DFT results

1. BHf4N4Sn (I4/m): PBEsol near-Fermi-level density of states (DOS, window half-width ≈ 0.2 eV) 0.269 states/eV per atom
2. Rh2TaV (P4/mmm): r2SCAN Ta 5d projected DOS at the Fermi level (states/eV per Ta atom) 0.58, V 3d projected DOS at the Fermi level (states/eV per V atom) 1.12, Rh 4d projected DOS at the Fermi level (states/eV per Rh atom) 0.32
3. AuCaSrZn (Amm2): PET-OMAD-S (machine-learned potential) formation energy per atom -0.48 eV per atom
4. Fe2PaTiO6 (P1): HSE06 computed band gap 2.14 eV
5. CoRhPt2 (Cmmm): r2SCAN ρλ along the worst axis 6.88 ×10⁻¹⁶ Ω m², current spin polarisation P 13 %
6. Pd5Cu4Ag (P4/mmm): r2SCAN elastic shear modulus 46.7 GPa, Young's modulus 128 GPa, Poisson ratio (ν) 0.37, crystal density 10.7 g cm⁻³, inverse volume compressibility 163 GPa, universal anisotropy index A^U 4.9
7. inverse spinel Ga2MgO4 (P4122), Mg-site Al, in the growth environment that most promotes this defect: r²SCAN with HSE06 band edges (remark: further charges may be stable) E_f(q = +1, EF = E_VBM) -3.71 eV, E_f(q = 0, EF = E_VBM) 1.00 eV
8. GaNiPdPt (F-43m): r2SCAN color coordinate L* 74, CIELAB a* 0.00, CIE b* -6, chroma in the CIE L*a*b* colour space 6
9. GeLa2Pt4Si3 (P-4m2), neutral vacant Pt site (site 2 of 3), calculated in a cell of 30 atoms: HSE06 near-Fermi-level density of states (DOS, window half-width ≈ 0.4 eV) 0.372 states/eV per atom
10. C13H16ClN3O2S (P-1): r²SCAN+rVV10 V/N 9.6 Å^3/atom
11. Ca4CdSe6Sr (C2/m): rev-vdW-DF2 formation energy per atom -1.83 eV per atom
12. BaIr2O6(10-11) slab (P-31m), 2 O termination above Ir: r2SCAN change in distance of the outermost O atoms from the slab midplane on relaxation 0.03 Å